tetragonal CsCa2V3O10 in P4/mmm
functional: DFT (r2SCAN)
smallest splitting between the lowest and next conduction bands near the conduction band minimum: 0.16 eV
minimum splitting between the top two valence bands near the VBM: 0.00 eV

trigonal CaGe3HCl5 in P3m1
functional: DFT (r2SCAN)
smallest splitting between the lowest and next conduction bands near the conduction band minimum: 0.05 eV
minimum splitting between the top two valence bands near the VBM: 0.00 eV
absolute CBM offset between spin channels: 0.00 eV
energy separation between the VBM and the opposite-spin valence band edge: 0.00 eV
r2SCAN mean in-plane electron effective mass me*: 0.07 m_e